Simulation summary

crystal, symmetry, theory, PBEsol specific heat at constant pressure at 300 K [J/(mol K)]
Sn7Ir3, No. 229, "PBEsol, quasi-harmonic to first order, at constant pressure, with the electrons' part, if any", 247